PBE+D3(BJ) predicts that GeSSe (P2/m, #10) has a unit cell volume (Z = 2) of 125.0 Å³.
r2SCAN+rVV10 gives Ag2HgI4 (I-42m, #121) a unit cell volume of 511.1 Å³, a number of atoms in the cell of 14 and a volume per atom of 36.51 Å³.
DFT (PBEsol) predicts that HgCd4Se4Te (Imm2, #44) has a unit cell volume (20 atoms) of 588.2 Å³.
rigid-ion Morse (force field) predicts that SrAl2ZrO6 (R32, #155) has a unit cell volume (hexagonal axes, 30 atoms) of 311.9 Å³.
PET-OMat-S (machine-learned potential) predicts that LuZnFeO4 (R3m) has a unit cell volume (hexagonal axes) of 262.1 Å³ and a number of formula units Z of 3.
optPBE-vdW gives Ba4NiZn (P4/mmm, #123) a conventional cell volume of 239.3 Å³, a number of atoms in the cell of 6 and a volume per atom of 39.89 Å³.
vdW-DF-cx gives TlNbI3Br3 (R3) a unit-cell volume (hexagonal axes, 24 atoms) of 875.3 Å³.
HSE06 hybrid DFT gives Cs2AuScH6 (Cm) a unit cell volume of 458.0 Å³, a number of formula units Z of 2 and a volume per atom of 22.90 Å³.
DFT-LDA gives AsSbSe2Te (R3m, #160) a cell volume V (hexagonal axes) of 377.7 Å³ and a number of atoms in the cell of 15.
MACE-MPA-0+D3(BJ) (machine-learned potential) gives YAgTe2 (P212121, #19) a volume of the unit cell (Z = 4) of 454.8 Å³.
DFT (PBEsol) predicts that Cs6OCl4 (R-3c) has a unit cell volume (hexagonal axes, 66 atoms) of 2465 Å³ and a volume per atom of 37.35 Å³.
r2SCAN meta-GGA gives Ni3AlSn (P-3m1, #164) a volume of the unit cell (80 atoms) of 1083 Å³.
r2SCAN meta-GGA gives ScInAl6N8 (Cm) a conventional cell volume of 367.1 Å³ and a number of atoms in the cell of 32.
r2SCAN meta-GGA predicts that Mo2Ir2PtB5 (Imm2, #44) has a cell volume (20 atoms) of 214.8 Å³.
DFT-LDA predicts that Pt4Si (I4/m, #87) has a unit cell volume (10 atoms) of 147.2 Å³.
SevenNet-l3i5 (machine-learned potential) gives HoCoC (P42/mmc, #131) a unit cell volume of 89.50 Å³ and a number of formula units Z of 2.